Computed values

Formula	Space group	Method	Lowest optical phonon at the zone centre (negative if imaginary) [cm⁻¹]
CoPt3Ni4	P4/mmm, tetragonal	MACE-MPA-0 (machine-learned potential)	56.85